Computed values

Task: estimate the DFT-r2SCAN result for Cu and Mg on each other's sites in MgCu2 (P6_3/mmc, hexagonal) (charge: 0).
Answer: total energy change on exchanging the positions of two nearby atoms 1.05 eV

Q: What does DFT-r2SCAN give for Nb and Ta on each other's sites in TaNb15 (Cmmm) (charge: 0)?
A: The total energy change on exchanging the positions of two nearby atoms is -0.02 eV.

Q: What does DFT-r2SCAN give for Ti and Zr on each other's sites in Zr5Ti7O24 (Pc, monoclinic) (charge: 0)?
A: The total energy change on exchanging the positions of two nearby atoms is -0.11 eV.

Q: What does DFT-r2SCAN give for Ag and Zn on each other's sites in AgZn2GaSe4 (I-42m) (charge: 0)?
A: The total energy change on exchanging the positions of two nearby atoms is 0.32 eV.

Task: estimate the DFT-r2SCAN result for Fe and Si on each other's sites in Fe5Si (P-3m1, trigonal) (charge: 0).
Answer: total energy change on exchanging the positions of two nearby atoms 0.04 eV

Task: estimate the DFT-r2SCAN result for Cd and Si on each other's sites in chalcopyrite cadmium silicon phosphide (charge: 0).
Answer: total energy change on exchanging the positions of two nearby atoms 2.14 eV

Q: What does DFT-r2SCAN give for Au and Pt on each other's sites in PtAu (P-3m1) (charge: 0)?
A: The total energy change on exchanging the positions of two nearby atoms is 0.19 eV.

Q: What does DFT-r2SCAN give for Hf and In on each other's sites in Hf2InC MAX phase (P63/mmc) (charge: 0)?
A: The total energy change on exchanging the positions of two nearby atoms is 5.21 eV.